r2SCAN+rVV10 predicts that cubic ScB12(111) covered by 3C-Ag(111) has a shortest interfacial contact distance of 2.24 Å.